When MgHg3Te4 (P-43m) is calculated with HSEsol, the energy of formation is -0.45 eV/atom.